DFT results

Calculations on Ni2CuBi4 (Cmcm) with r2SCAN+rVV10 yield an energy per unit area required to peel a layer from the bulk of 36.7 meV Å⁻², an E$_{exf}$ per atom of 131 meV atom⁻¹, a N(E$_{F}$) of the monolayer of 0.31 per eV per atom, a monolayer work function of 4.06 eV and an overall nucleus-to-nucleus thickness of the 2D sheet of 3.29 Å.